DFT results

* Ag3Al5 [P4mm, #99]: MS-B86bl conventional cell volume (Z = 1) 131.6 Å³
* perovskite potassium vanadium trifluoride: r²SCAN+U+rVV10 unit cell volume 69.80 Å³, number of atoms in the cell 5
* LiH [Fm-3m]: r2SCAN cell volume (8 atoms) 64.24 Å³
* Ta2InAl [I-4m2, #119]: r2SCAN unit-cell volume (8 atoms) 144.6 Å³
* BN (boron nitride) [Fmm2, #42]: GFN1-xTB (tight binding) unit cell volume 74.28 Å³, number of formula units Z 4
* YScInAl [F-43m, #216]: PBEsol volume of the unit cell 355.3 Å³, number of atoms in the cell 16, volume per atom 22.20 Å³
* SrMoSe4 [I4_1/a, #88]: r2SCAN unit cell volume (Z = 4) 720.5 Å³
* Al4N3P [Pm]: PET-MAD-S 1.6+D3(BJ) (machine-learned potential) cell volume (8 atoms) 98.88 Å³, volume per atom 12.36 Å³